Computed values

* CaCuAl in P-6m2: r2SCAN magnetic moment 0.00 μB/formula unit